First-principles data

## TaNSe (space group No. 156)
r²SCAN+rVV10 results
calculated density: 8.59 g cm⁻³
atomization energy per atom: 6.26 eV/atom

## Zn4AgAs3 (space group No. 166)
DFT (PBE) results
calculated density: 6.19 g cm⁻³
formation energy ΔE_cp relative to the most competing phases: 84 meV per atom
atomization energy per atom: 2.03 eV/atom
density of states at the Fermi level: 0.097 per eV per atom

## Bi2Th (space group No. 139)
r²SCAN+rVV10 results
formation enthalpy: -0.7 eV/atom

## B2PSb (space group P-4m2), at 4 GPa
DFT (PBEsol) results
min. optical phonon freq. at Γ (imag. as negative): 198.6 cm-1
Tr(κ_L)/3 at 300 K: 220.5 W m-1 K-1
300 K lattice thermal conductivity (LTC) transverse to the c axis: 252.2 W m-1 K-1
κ_L,c(300 K): 157.0 W m-1 K-1
isotopically pure lattice thermal conductivity κ_pure at 300 K, averaged over x, y and z: 290.7 W m-1 K-1

## HgAgTh (space group No. 194)
DFT (r2SCAN) results
remark: the magnetic order is undecided
total magnetic moment per atom: 0.0 μB per atom

## Ga2CuSc2Li3 (space group No. 122)
DFT (r2SCAN) results
V/N: 15 A^3/atom

## InLi3O3 (space group No. 162)
r²SCAN+rVV10 results
total magnetic moment per atom: 0.0 μB per atom

## (NO2)BrF6 (nitryl hexafluorobromate) (space group No. 10)
BSE on r²SCAN results
N K-edge linear dichroism: 23.135 Mb
energy of the first N K-edge peak below the conduction band minimum (BSE): 8.8 eV

## zinc blende ZnS
DFT (PBEsol) results
calculated density: 4.226 g cm⁻³
mean nearest-neighbour distance: 2.317 Å
a-axis length: 5.350 Å
avg. NN distance at the Zn site (4 neighbors): 2.317 Å
measured: density 4.09 g/cm³ (β, 300 K), a = 5.43 Å (zinc blende)

## cubic strontium fluoride
r²SCAN+rVV10 results
total magnetic moment per atom: 0.0 μB per atom

## Zr2B2S (space group No. 166)
DFT (PBEsol) results
V/N: 13 A^3/atom

## Al4CuRu (space group No. 97)
SevenNet-l3i5 (machine-learned potential) results
incompressibility: 106 GPa

## Zn2AuAg (space group No. 225)
DFT (r2SCAN) results
calculated density: 11.64 g cm⁻³
formation energy ΔE_cp relative to the most competing phases: -5 meV per atom
atomization energy per atom: 2.45 eV/atom
density of states at the Fermi level: 0.23 per eV per atom

## Hf6Na7F31 (space group No. 148)
DFT (r2SCAN) results
computed minimum direct band gap: 6.56 eV

## NiTbSi3 (space group No. 65)
DFT (r2SCAN) results
V/N: 16 A^3/atom

## Bi3O4HCl2 (space group No. 1)
DFT (r2SCAN) results
calculated density: 6.55 g cm⁻³
formation energy ΔE_cp relative to the most competing phases: 64 meV per atom
atomization energy per atom: 3.59 eV/atom